Computed values

Crystal, Space group, Functional, ΔH_f [eV atom⁻¹]
CsAgSiTe3, Cmme, r2SCAN+rVV10, -0.42
SrPdO3, No. 63, DFT (PBEsol), -1.52
YGaSe2, No. 166, r2SCAN+rVV10, -1.41
Nb2Mn3Sn, R-3m, MACE-MPA-0 (machine-learned potential), -0.06
TiAu2, No. 139, rVV10, -0.41
Pd3Au4Bi, No. 71, DFT (r2SCAN), -0.07
Hf2Mn4Al3C3, No. 63, DFT (r2SCAN), -0.43
CsMgPO4, No. 62, DFT (r2SCAN), -2.73